First-principles data

Task: estimate the DFT (r2SCAN) result for Ca6Zn5Al (space group Cmmm).
Answer: ε′(633 nm) -1.1 and absorptive part ε2 of the complex permittivity for 633 nm light 10

Task: estimate the DFT (r2SCAN) result for Nb2CoRh5 (space group Amm2).
Answer: average Bader volume of Nb 12.1 Å^3, average Bader volume of Co 11.7 Å^3 and average Bader volume of Rh 15.5 Å^3

Q: What does r2SCAN+rVV10 give for Rb2Ag2HfSe4 (space group C222)?
A: The Hf–Se nearest-neighbor distance is 2.53 angstrom, the Ag–Se nearest-neighbor distance is 2.66 angstrom and the Rb–Se nearest-neighbor distance is 3.56 angstrom.

Q: What does r2SCAN with HSE06 band edges give for a fluorine-on-oxygen substitution in K7BaY2B15O30 (space group R32) (site 18f at 0.04 0.15 0.63)?
A: The donor level (0/+) above Ev is 5.07 eV, the donor ionization energy (0/+) is 1.11 eV, the acceptor ionization energy (−/0) is 5.55 eV and the acceptor level (−/0) below Ec is 0.63 eV.

Task: estimate the r2SCAN+SOC result for holes in BaAg2SnSe3S (space group P1) (remark: The undoped crystal's own electrons and holes change the coefficient by 10 μV/K or more up to 10¹⁸ per cm³ at 600 K and up to 10¹⁹ at 900 K, and the second set's often at heavier doping and lower temperature too. Those values hang on the gap, and on giving electrons and holes the same relaxation time. r2SCAN usually makes a gap too narrow. HSE06 gives these bands a gap of 0.98 eV).
Answer: maximum power factor per unit relaxation time (PF/τ) at room temperature 2.8 ×10¹⁰ W/(m K² s), maximum power factor per unit relaxation time (PF/τ) at 600 K 7.7 ×10¹⁰ W/(m K² s) and maximum power factor per unit relaxation time (PF/τ) at 900 K 14 ×10¹⁰ W/(m K² s)

Task: estimate the DFT (r2SCAN) result for NiSi2 on Si(001), with segregated B.
Answer: specific interface energy γi 0.62 J m⁻²

Q: What does DFT (r2SCAN) give for ScMgZn (space group P6_3/mmc)?
A: The plasma frequency is 4.44 eV, the vF,rms is 5.14 ×10⁵ m/s, the figure of merit ρ0λ is 13.3 ×10⁻¹⁶ Ω m², the plasma frequency along the direction where it is lowest is 4.15 eV, the maximum plasma energy ħω_p is 4.96 eV and the resistivity–mean free path product along the best axis is 11.0 ×10⁻¹⁶ Ω m².

Task: estimate the LAK result for K3CdB5O10 (space group P21/c).
Answer: calculated energy gap 4.3 eV

Q: What does r2SCAN+rVV10 give for Cu2HgGeTeSe3 (space group Cm)?
A: The zz component of the Cu electric-field-gradient tensor in its principal axis system is -1.04 ×10²¹ V/m², the quadrupole asymmetry parameter for copper is 0.98, the Cu quadrupolar coupling constant CQ (absolute value) is 5.52 MHz, the highest NQR transition frequency for Cu is 3.18 MHz, the zz component of the Ge electric-field-gradient tensor in its principal axis system is -1.18 ×10²¹ V/m² and the quadrupole asymmetry parameter for germanium is 0.35.

Task: estimate the PET-OMat-S (machine-learned potential) result for TaWRh4Ni2 (space group C2).
Answer: Γ-point frequency of the computational cell's topmost phonon branch 269.4 cm^-1 and energy relative to the Amm2 ordering 1.682 meV atom⁻¹

Q: What does r2SCAN+rVV10 give for amorphous Ge49In20Se31 (remark: a learned potential made the glass)?
A: The gravimetric density is 5.396 g/cc, the Young's modulus E is 49.984 GPa, the CN_avg is 3.593, the average nearest-neighbor bond length is 2.591 angstrom and the formation energy relative to the pure elements is -0.141 eV atom⁻¹.

Q: What does DFT-PBEsol give for Na3LiSr2Se4 (space group Cm)?
A: The compression modulus is 32 GPa.

Task: estimate the r2SCAN+U result for LiCaUF8 (space group I-4).
Answer: formation energy from the elements -3.8 eV atom⁻¹

Q: What does DFT (r2SCAN) give for LaNiSb2 (space group I4/mmm)?
A: The unscreened Drude plasma frequency ħω_p is 3.75 eV, the lowest principal unscreened plasma frequency is 1.85 eV, the energy of the lowest plasmon mode is 14.50 eV, the solar absorptance at zero transmittance is 45 %, the VLT (10 nm film) is 34 % and the width of the energy range where the principal components of Re ε differ in sign is 0.00 eV.

Task: estimate the DFT (r2SCAN) result for Sn-119 Moessbauer spectrometry of LaRhPdSnAs (space group P4/nmm).
Answer: isomer shift at Sn nuclei (CaSnO3 or SnO2 standard) 1.75 mm/s and Sn quadrupole splitting -0.03 mm/s

Task: estimate the DFT (r2SCAN) result for RhB (space group Pnma).
Answer: number of 4d electrons per rhodium atom in filled states 8.1, occupied Rh 4d band centre relative to EF -3.49 eV, number of 2p electrons per boron atom in filled states 2.4 and occupied B 2p band centre relative to EF -5.61 eV

Q: What does DFT (r2SCAN) give for Nb3CuC (space group Cmcm)?
A: The R at λ = 450 nm is 48 %, the R at λ = 550 nm is 55 %, the R at λ = 633 nm is 58 % and the R at λ = 650 nm is 58 %.

Task: estimate the DFT (r2SCAN) result for interstitial Ag in PbZrO3 (space group Pbam) (remark: may include the filling of a band, with the framework broken).
Answer: Ag–host binding energy for a single guest atom -3.84 eV

Task: estimate the PET-OMAD-S (machine-learned potential) result for SrCa5V4O14 (space group Amm2) (remark: doubtful: the cell and its end members may not have kept one structure).
Answer: ΔH_mix relative to Sr3V2O7 (I4/mmm) and Ca3V2O7 (I4/mmm) 8.705 meV atom⁻¹

Task: estimate the DFT (r2SCAN) result for Cu2Au8Ga (space group C2/m).
Answer: average interband contribution to Im(ε) in the 800–2500 nm range 36

Task: estimate the DFT (r2SCAN) result for Rb3K(O2)3 (space group C2/c).
Answer: atomic volume 19 Å^3/atom

Task: estimate the DFT (r2SCAN) result for HfZrGe2O8 (space group I-4m2) (-1.5% biaxial strain in the (100) plane).
Answer: lowest optical phonon frequency at Γ (imaginary shown as negative) 88.05 cm^-1, mean clamped-ion dielectric constant 4.050 and orientationally averaged refractive index in the long-wavelength limit 2.013

Q: What does hybrid DFT (HSE06) give for MgCd2HgTe4 (space group P3m1) (P3m1 order with 20% unlike pairs)?
A: The lattice parameter a is 4.623 angstrom, the c-axis length is 15.11 angstrom, the volumetric mass density is 5.700 g/cc and the mean NN distance is 2.826 angstrom.

Q: What does r2SCAN+U+rVV10 shifted to the HSE06 gap give for BaMnO2I (space group Cmcm)?
A: The energy at which direct absorption first reaches 1 per micrometre is 4.07 eV, the calculated optical absorption onset relative to Eg is 0.16 eV, the energy at which direct absorption first reaches 10 per micrometre is 4.95 eV, the direct optical absorption coefficient α at λ = 589 nm is 0.00 per μm and the ideal solar conversion efficiency of a 0.5 micron thick PV cell without phonon-assisted absorption is 0.0 %.

Task: estimate the DFT (r2SCAN) result for the (110) surface of HfAl (space group P4/mmm).
Answer: E_surf 1.7 J m⁻²

Task: estimate the hybrid DFT (HSE06) result for TaSeS (space group R3m).
Answer: maximum absolute local magnetic moment on Ta (atomic-sphere integration) 0.36 Bohr magnetons

Q: What does GLLB-SC give for LiAg2TaSe4 (space group I-4) (-3% uniaxial strain along [100])?
A: The calculated energy gap is 2.0 eV.

Q: What does DFT-PBEsol give for CaVZnF6 (space group P312)?
A: The compression modulus is 79 GPa.

Q: What does DFT (r2SCAN) give for LuP3O9 (space group Cc)?
A: The P–O nearest-neighbor distance is 1.48 angstrom and the Lu–O nearest-neighbor distance is 2.17 angstrom.

Task: estimate the DFT (r2SCAN) result for Ni2PtCu2Ga2 (space group C2/m).
Answer: atomic volume 12 Å^3/atom

Q: What does DFT (r2SCAN) give for LaNiRhZn (space group R3m)?
A: The electronic DOS at the Fermi energy is 0.62 per eV per atom.

Q: What does DFT (r2SCAN) give for Au3Ag2Sn (space group R32) (on the lattice of Au3In2Sn)?
A: The (ρλ)_c is 15.45 10⁻¹⁶ Ω m².